r²SCAN gives Mo2W3Nb4 in P-3m1 a conventional cell volume of 149.9 Å³ and a number of formula units Z of 1.
r²SCAN gives Y2NiPd3Al4 in P-4m2 a unit-cell volume of 179.5 Å³ and a number of formula units Z of 1.
GGA-PBE predicts that YTiO3 in Pm-3m has a volume of the conventional unit cell of 58.85 Å³ and a number of atoms in the cell of 5.
r²SCAN gives Al4CS4 in I-4 a volume of the unit cell (Z = 2) of 330.7 Å³.
MACE-MPA-0 (machine-learned potential) gives SnHfSr2O6 in C2/m a cell volume (20 atoms) of 275.4 Å³ and a volume per atom of 13.77 Å³.
LDA gives Nb3Hf2N5 in P-6m2 a unit cell volume of 108.2 Å³ and a number of formula units Z of 1.
LDA gives SnPtMg2 in P4/mmm a conventional cell volume (Z = 1) of 74.72 Å³.
MACE-MPA-0+D3(BJ) (machine-learned potential) gives GaCu2ScO4 in P-3m1 a unit cell volume of 96.74 Å³ and a number of atoms in the cell of 8.